Computed values

At the r2SCAN level, orthorhombic Y2TiO5 [Pnma, orthorhombic] shows a lattice thermal conductivity in r2SCAN at 300 K in the best direction of 10.68 W/(m K).